[r²SCAN] Ca7CuO16Sr8 (P1): formation energy = -2.86 eV/atom
[r²SCAN] HP-Bi2O3, As_{Bi} defect (3-fold site), 1 in 16: lattice constant a = 7.774 Å, lattice constant c = 6.098 Å, mean distance from the doped site to its 3 nearest neighbours = 1.805 Å, change in volume per atom = -0.539 %
[r2SCAN+rVV10 shifted to the HSE06 gap] AgBr4NaSn (Imma): refractive index at 589 nm (along a) = 2.17, refractive index at 589 nm (along b) = 2.19, refractive index at 589 nm (along c) = 2.18
[r²SCAN] Ni5Ga6 (Immm): net magnetic moment = 0.00 μB/atom
[v2-sregTM] C14H18Br2At2N2 (P-1) (remark: doubtful): mean electron effective mass = 3.75 m_e
[r2SCAN+rVV10] C16H30Al2N2O2 (P-1): energy above hull = 193 meV/atom, cohesive energy = 4.42 eV/atom, density = 1.27 g/cm³
[SOGGA] CaGaN3Sr2 (P4/mmm), +3.6% shear strain between [110] and [001]: lowest optical phonon at the zone centre (negative if imaginary) = 72.82 cm⁻¹
[r2SCAN+rVV10] Tl2Po5 (C2/m): resistivity times mean free path along worst axis = 48.2 ×10⁻¹⁶ Ω m²
[r²SCAN] HfO8S2 (Pnma), at 300 K: lattice thermal conductivity within one 100 nm grain (a) = 1.1 W/(m K), lattice thermal conductivity within one 100 nm grain (c) = 1.0 W/(m K)
[GGA-PBEsol] SrY2O2 (I4/mmm): volume = 27.0 Å³/atom
[r2SCAN+rVV10] AuBi8Pt2 (C2/m): width of hyperbolic range = 0.00 eV, mean interband ε2 from 800 to 2500 nm = 71
[r²SCAN] NTa2(3 0 1) surface (P42/mnm): work function = 3.87 eV
[r2SCAN+U] MgNi4O8 (R-3m), neutral V_{Mg} defect, Mg-rich: change of net moment = 0.0 μB
[r²SCAN] Mg2Pt5Sb (Pbam): states at Fermi level with spin-orbit coupling = 0.43 per eV per atom
[HSE] H6LiN3Na2 (P42/m), V_{N} defect, site 8k at 0.2 0.72 0.34 (remark: further charges may be stable): transition level above valence band (+1/0) = 3.96 eV, transition level below conduction band (+1/0) = 0.03 eV
[r²SCAN] Ag6Au2Pd3 (P-1): volume = 16.6 Å³/atom